Simulation summary

[r2SCAN meta-GGA] Mg₃AgSn₂ (P4/mmm): unit cell volume = 130.4 Å³, number of atoms in the cell = 6
[DFT (PBEsol)] CsRbMg4Hg4As6 (Fmmm): unit cell volume = 1670 Å³, number of formula units Z = 4
[r2SCAN+rVV10] RaTeI (Pma2): unit cell volume = 502.2 Å³, number of atoms in the cell = 12
[DFT (PBE)] CoFe (P6̄m2) (remark: doubtful): unit cell volume = 20.43 Å³, number of formula units Z = 1
[r2SCAN meta-GGA] Li₂SiSe₂S (Cmc2₁): unit cell volume = 520.9 Å³, number of formula units Z = 4, volume per atom = 21.70 Å³
[optB86b-vdW] HfAuAgZn (F-43m): unit cell volume = 276.7 Å³, number of formula units Z = 4
[HSE06 hybrid DFT] ordered CdSn₀.₅Si₀.₅As₂ (I4̄2m): unit cell volume = 417.5 Å³, number of atoms in the cell = 16
[DFT (PBEsol)] InGa4N5 (I-4): unit cell volume = 242.0 Å³, number of atoms in the cell = 20, volume per atom = 12.10 Å³
[DFT (PBE)] ScBi₂TiO₆ (R3): unit cell volume (hexagonal axes) = 398.3 Å³, number of atoms in the cell = 30
[PET-MAD-S 1.6 (machine-learned potential)] CuPt-ordered InGaSb₂: unit cell volume (hexagonal axes) = 384.0 Å³, number of formula units Z = 3
[DFT (PBEsol)] Ca₇PdPt₂₄O₄₈ (Cmmm): unit cell volume = 1872 Å³, number of formula units Z = 2
[r2SCAN meta-GGA] LiTaWO₆ (P4̄2₁m): unit cell volume = 203.0 Å³, number of atoms in the cell = 18
[PET-OMat-S (machine-learned potential)] ordered Mg₀.₅Cd₀.₅WO₄ (P2): unit cell volume (12 atoms) = 148.6 Å³
[DFT (PBEsol)] Mn3Ag11 (C2/m): unit cell volume (28 atoms) = 451.7 Å³
[r2SCAN+rVV10] Y₅S₇ (C2/m): unit cell volume (Z = 2) = 543.8 Å³
[MACE-MPA-0 (machine-learned potential)] Sr2Cu2SiGe5 (Amm2): unit cell volume = 405.9 Å³, number of atoms in the cell = 20, volume per atom = 20.30 Å³